[r2SCAN+rVV10] InSr2NaI6 (R3, rhombohedral): unit-cell volume (hexagonal axes, 30 atoms) = 1315 Å³
[MS2] chalcopyrite ZnSiP2 (I-42d, tetragonal): unit-cell volume = 300.6 Å³, number of formula units Z = 4
[PBEsol] MoWReO9 (P2/m, monoclinic): unit-cell volume (12 atoms) = 176.7 Å³, volume per atom = 14.73 Å³
[r2SCAN+U] MnSr2TeO6 (C2/m, monoclinic): unit-cell volume = 260.6 Å³, number of formula units Z = 2
[r2SCAN] RuYCaSrO6 (Pc, monoclinic): unit-cell volume (20 atoms) = 264.4 Å³
[HSEsol] MnPbF6 (R-3, rhombohedral): unit-cell volume (hexagonal axes, 24 atoms) = 382.4 Å³
[PBEsol] MnPt2Zn (R-3m): unit-cell volume (hexagonal axes, Z = 3) = 169.9 Å³
[r2SCAN] Ti2Co2Al (P4/mbm): unit-cell volume = 134.8 Å³, number of formula units Z = 2, volume per atom = 13.48 Å³
[PBE] Zr9Co7In14 (Fm-3m): unit-cell volume (120 atoms) = 2387 Å³
[r2SCAN+rVV10] Y4AsTe3 (Cmmm, orthorhombic): unit-cell volume (16 atoms) = 448.0 Å³
[MACE-MPA-0 (machine-learned potential)] NaHTe (P21/m) (remark: doubtful: it relaxed to a cell whose proportions differ from the given one's by over 8%): unit-cell volume = 155.3 Å³, number of formula units Z = 2
[PET-OMat-S (machine-learned potential)] KAsO3 (R-3): unit-cell volume (hexagonal axes) = 415.4 Å³, number of atoms in the cell = 30
[MACE-MPA-0 (machine-learned potential)] TaBiPb2O6 (P4/mmm, tetragonal): unit-cell volume (10 atoms) = 156.3 Å³, volume per atom = 15.63 Å³
[r2SCAN] Cs2AgInCl6 double perovskite (Fm-3m): unit-cell volume = 1163 Å³, number of formula units Z = 4, volume per atom = 29.08 Å³
[r2SCAN] Zr4CO (P2/m): unit-cell volume = 100.1 Å³, number of atoms in the cell = 6
[EAM (force field)] Ni2PdFe (P4/mmm, tetragonal): unit-cell volume = 49.02 Å³, number of atoms in the cell = 4, volume per atom = 12.25 Å³
[PBEsol] Cu3Ca3AsPSb (P-62c, hexagonal): unit-cell volume = 336.3 Å³, number of atoms in the cell = 18
[PBEsol] Cd2As3I (C2/c, monoclinic): unit-cell volume = 630.7 Å³, number of formula units Z = 4
[HSE06] Be2SnGeBi2As2 (C2, monoclinic): unit-cell volume = 397.7 Å³, number of formula units Z = 2
[r2SCAN+D3] Heusler-type Mn3Si: unit-cell volume (Z = 4) = 177.4 Å³, volume per atom = 11.09 Å³
[r2SCAN] B2 AlRu: unit-cell volume = 26.52 Å³, number of formula units Z = 1
[r2SCAN] hexagonal GdCl3: unit-cell volume = 196.4 Å³, number of formula units Z = 2
[revPBE] WSnO5 (I4mm, tetragonal): unit-cell volume (Z = 2) = 275.4 Å³
[r2SCAN] B2PAs (I-42d): unit-cell volume = 201.9 Å³, number of atoms in the cell = 16
[r2SCAN] PtY3Gd3Sr4Ba3Te12 (R3, rhombohedral): unit-cell volume (hexagonal axes) = 2785 Å³, number of atoms in the cell = 78
[r2SCAN+rVV10] AlIn2Sc3N6 (P-3m1, trigonal): unit-cell volume = 134.6 Å³, number of atoms in the cell = 12
[r2SCAN] Mg3Pb3S2Se4 (P-3m1, trigonal): unit-cell volume (Z = 1) = 287.5 Å³
[r2SCAN+U+rVV10] α-SnO (P4/nmm, tetragonal): unit-cell volume = 68.64 Å³, number of formula units Z = 2
[r2SCAN+rVV10] HgMg2Se3 (I-4m2, tetragonal): unit-cell volume = 323.2 Å³, number of formula units Z = 2
[r2SCAN+SOC] HgAu2GeTe4 (I-42m, tetragonal): unit-cell volume (Z = 2) = 503.9 Å³
[SevenNet-0 (machine-learned potential)] AuNi4 (C2/m, monoclinic): unit-cell volume = 126.2 Å³, number of formula units Z = 2, volume per atom = 12.62 Å³
[HSE06] AlInCu2S3Se (P1, triclinic): unit-cell volume = 166.8 Å³, number of formula units Z = 1, volume per atom = 20.84 Å³